DFT results

crystal, symmetry, theory, volume [Å³ per atom]
La2HfO5, Pnma, r²SCAN, 16.4